Calculations on trigonal Ag$_2$AlGaO$_4$ in P-3m1, No. 164 with r²SCAN + spin-orbit coupling yield an intrinsic Seebeck coefficient along the a axis at 900 K of -257 uV/K and an intrinsic c-axis thermopower at 900 K of -688 uV/K.